DFT results

Task: estimate the DFT-PBE result for PdLaSi3 (space group I4mm).
Answer: conventional cell volume 185.4 Å³ and number of formula units Z 2

Task: estimate the optPBE-vdW result for In2AgPSe2 (space group I-4m2).
Answer: unit cell volume (Z = 2) 342.0 Å³

Q: What does DFT-r2SCAN give for CuTi5P2 (space group Cmcm)?
A: The unit cell volume (Z = 4) is 471.0 Å³.

Q: What does r²SCAN+rVV10 give for CoSe (space group F-43m)?
A: The unit cell volume is 165.4 Å³ and the number of formula units Z is 4.

Task: estimate the EAM (force field) result for Al6WTa (space group P-6m2).
Answer: volume of the unit cell 134.9 Å³, number of formula units Z 1 and volume per atom 16.87 Å³

Q: What does PET-OMat-S (machine-learned potential) give for AlGaNAs (space group Pm)?
A: The volume of the unit cell is 131.8 Å³ and the number of formula units Z is 2.

Q: What does HSE12s give for GaInPt2 (space group P4/mmm)?
A: The conventional cell volume is 64.65 Å³ and the number of formula units Z is 1.

Q: What does DFT-r2SCAN give for SnNiPt2 (space group P4/mmm)?
A: The unit cell volume (4 atoms) is 60.72 Å³.

Task: estimate the r²SCAN+U result for Mg6VO8 (space group I4/mmm).
Answer: unit cell volume 296.4 Å³ and number of atoms in the cell 30

Task: estimate the SCAN+rVV10 result for Ga3As2Sb (space group P3m1).
Answer: unit cell volume 147.3 Å³ and number of formula units Z 1

Task: estimate the vdW-DF3-opt1 result for SnSi2P3 (space group P1).
Answer: unit-cell volume 265.3 Å³ and number of atoms in the cell 12

Q: What does OFR2 give for SnNiLa2 (space group R3m)?
A: The conventional cell volume (hexagonal axes, Z = 3) is 293.3 Å³.

Q: What does DFT-r2SCAN give for GaFe8Hf3 (space group P3m1)?
A: The unit-cell volume (12 atoms) is 168.2 Å³.

Q: What does DFT-r2SCAN give for zinc-blende GaAs (space group F-43m)?
A: The conventional cell volume (8 atoms) is 181.9 Å³.

Task: estimate the SOGGA result for ScCsSe2 (space group C2/c).
Answer: conventional cell volume (16 atoms) 590.6 Å³

Task: estimate the rVV10 result for WSe3 (space group Pm-3m).
Answer: unit cell volume (4 atoms) 123.9 Å³

Task: estimate the PET-OMAD-S (machine-learned potential) result for ZnCN2 (space group R-3m).
Answer: volume of the unit cell (hexagonal axes, 12 atoms) 126.2 Å³

Task: estimate the r²SCAN+D3(BJ) result for Zn2Rh2Y (space group P4/mbm).
Answer: unit cell volume (Z = 2) 157.0 Å³ and volume per atom 15.70 Å³

Q: What does r²SCAN+U give for CrAg3Br2F6 (space group P-1)?
A: The unit cell volume is 200.2 Å³, the number of formula units Z is 1 and the volume per atom is 16.68 Å³.

Task: estimate the r²SCAN+rVV10 result for Y5Ge4Se14 (space group C2/m).
Answer: cell volume 1268 Å³, number of atoms in the cell 46 and volume per atom 27.56 Å³

Task: estimate the DFT-PBE result for In3SbBi2 (space group P3m1).
Answer: unit cell volume (6 atoms) 235.8 Å³

Q: What does DFT-PBE give for Hg3SSeTe (space group P3m1)?
A: The unit cell volume (6 atoms) is 188.9 Å³ and the volume per atom is 31.48 Å³.

Task: estimate the r²SCAN+rVV10 result for MoGe3P5 (space group P63/mmc).
Answer: unit cell volume (36 atoms) 721.4 Å³

Task: estimate the RPBE result for h-MgO (space group P63/mmc).
Answer: unit cell volume (Z = 2) 47.82 Å³